{"compound": "CrV2O7", "space_group": "Pa-3", "method": "r2SCAN+U", "depth of the other spin channel's band edge below the valence band maximum [eV]": 0.62, "E_CBM(opposite spin) − E_CBM [eV]": 1.27}
{"compound": "trigonal I₇Pu₃Se", "space_group": "P3m1, no. 156", "method": "r2SCAN+rVV10", "depth of the other spin channel's band edge below the valence band maximum [eV]": 0.98, "E_CBM(opposite spin) − E_CBM [eV]": 1.71}
{"compound": "orthorhombic Cs₂Pd₂RhS₄", "space_group": "Fmmm, no. 69", "method": "r2SCAN+rVV10", "depth of the other spin channel's band edge below the valence band maximum [eV]": 0.37, "E_CBM(opposite spin) − E_CBM [eV]": 0.69}
{"compound": "monoclinic C₄H₁₀Cl₄MoO₂", "space_group": "Cc, no. 9", "method": "r2SCAN+rVV10", "depth of the other spin channel's band edge below the valence band maximum [eV]": 1.85, "E_CBM(opposite spin) − E_CBM [eV]": 0.87}